Computed values

r2SCAN with HSE06 band edges gives a zirconium disilicide/silicon(110) stack, with segregated Pt (remark: this method failed its lab check) an electron barrier height of 0.69 eV and a hole barrier height of 0.43 eV.
r2SCAN+rVV10 with HSE06 band edges predicts that a Co2FeAl(111) [Fm-3m] contact to magnesium bromide (0001) [P-3m1] (remark: this method failed a lab check: a barrier's change between two metals on one substrate) has an electron barrier height of 0.373 eV and a hole barrier height of 5.09 eV.
r2SCAN with HSE06 band edges gives a TaPd3/indium arsenide (001) stack (remark: this method failed its lab check) an electron barrier height of -0.29 eV and a hole barrier height of 0.54 eV.
r2SCAN with HSE06 band edges predicts that PdSb on β-Ga2O3(100) (remark: this method failed its lab check) has an electron barrier height of 1.29 eV and a hole barrier height of 2.90 eV.
r2SCAN+rVV10 with HSE06 band edges gives a nickel monoboride (110) [Cmcm] contact to yttrium scandate (001) [Pnma] (remark: this method failed a lab check: a barrier's change between two metals on one substrate) an electron barrier height of 4.28 eV and a hole barrier height of 2.02 eV.
r2SCAN with hybrid band edges gives amorphous Ga0.9Hf0.1O1.55 on 4H-SiC (remark: a learned potential made the glass; this method failed a lab check: barrier for electrons) a conduction-edge offset (Ga0.9Hf0.1O1.55 relative to 4H-SiC) of -0.921 eV.
r2SCAN+rVV10 with HSE06 band edges gives a hafnium nitride (100) [Fm-3m] contact to Cu2CdSnTe4(001) [I-42m] (remark: this method failed a lab check: a barrier's change between two metals on one substrate) an electron barrier height of 0.37 eV and a hole barrier height of 0.14 eV.
r2SCAN+rVV10 with HSE06 band edges gives P63/mmc Hf(0001) on R-3m Th3N4(0001) (remark: this method failed a lab check: a barrier's change between two metals on one substrate) an electron barrier height of 0.611 eV and a hole barrier height of 1.62 eV.
r2SCAN with HSE06 band edges gives a nickel triphosphide/β-Ga2O3(100) stack (remark: this method failed its lab check) an electron barrier height of 1.24 eV and a hole barrier height of 2.94 eV.
r2SCAN+rVV10 with HSE06 band edges gives a tantalum(110) [Im-3m] contact to aluminum antimonide (110) [F-43m] (remark: this method failed a lab check: a barrier's change between two metals on one substrate) an electron barrier height of 0.80 eV and a hole barrier height of 0.76 eV.
r2SCAN+rVV10 with HSE06 band edges predicts that Pd(001) on Ti-ended PbTiO3(100) (tetragonal perovskite structure) has an electron barrier height of 1.41 eV.
r2SCAN+rVV10 with HSE06 band edges predicts that a chromium(100) [Im-3m] contact to barium antimonate (11-20) [P-31m] (remark: this method failed a lab check: a barrier's change between two metals on one substrate) has an electron barrier height of 0.89 eV and a hole barrier height of 3.98 eV.
r2SCAN with hybrid band edges gives amorphous Ba0.6Si0.4O1.4 on Ge7Sn (remark: a learned potential made the glass; this method failed its lab check) a conduction-edge offset (Ba0.6Si0.4O1.4 relative to Ge7Sn) of 3.412 eV and a valence-edge offset (barrier for holes) of 2.848 eV.
r2SCAN with HSE06 band edges gives a dinickel silicide/silicon(001) stack, with segregated B (remark: this method failed its lab check) an electron barrier height of 0.65 eV and a hole barrier height of 0.47 eV.
r2SCAN with HSE06 band edges predicts that a TiOs/4H-SiC(0001) stack (remark: this method failed its lab check) has an electron barrier height of 1.07 eV and a hole barrier height of 2.07 eV.
r2SCAN+rVV10 with HSE06 band edges gives a LaCu2(10-11) [P6/mmm] contact to zinc selenide (110) [F-43m] (remark: this method failed a lab check: a barrier's change between two metals on one substrate) an electron barrier height of 0.76 eV and a hole barrier height of 1.58 eV.
r2SCAN+rVV10 with HSE06 band edges gives Fm-3m Au(100) on P63/mmc LaSeF(10-14), fit 3 (remark: this method failed a lab check: a barrier's change between two metals on one substrate) an electron barrier height of 0.783 eV and a hole barrier height of 1.67 eV.
r2SCAN+rVV10 with HSE06 band edges predicts that Ca(111) on KBr(001) (rock salt structure) has an electron barrier height of 0.80 eV.
r2SCAN with HSE06 band edges predicts that a Hf2Ga/silicon(110) stack (remark: this method failed its lab check) has an electron barrier height of 0.31 eV and a hole barrier height of 0.81 eV.
r2SCAN+rVV10 with HSE06 band edges gives a cobalt disilicide (110) [Fm-3m] contact to zirconia(110) [Pca21] (remark: this method failed a lab check: a barrier's change between two metals on one substrate) an electron barrier height of 1.63 eV and a hole barrier height of 3.88 eV.
r2SCAN with hybrid band edges gives an amorphous Ta0.7Pr0.3O2.2 gate dielectric on gallium nitride (remark: a learned potential made the glass; this method failed a lab check: barrier for electrons; 4f levels left out) a conduction-edge offset (Ta0.7Pr0.3O2.2 relative to GaN) of 1.409 eV.
r2SCAN+rVV10 with HSE06 band edges gives Fm-3m Pb(110) on Fd-3m La2Zr2O7(110) (remark: this method failed a lab check: a barrier's change between two metals on one substrate) an electron barrier height of 1.71 eV and a hole barrier height of 3.84 eV.
r2SCAN+rVV10 with HSE06 band edges predicts that monolayer MoTe2 on Al(110) (remark: this method failed a lab check: a barrier's change between two contacts, against spectra) has an electron barrier height of 0.433 eV and a hole barrier height of 0.943 eV.
r2SCAN+rVV10 with HSE06 band edges gives Fm-3m Pt(100) on Pnnm FeAs2(101) (remark: this method failed a lab check: a barrier's change between two metals on one substrate) an electron barrier height of 0.80 eV and a hole barrier height of 0.52 eV.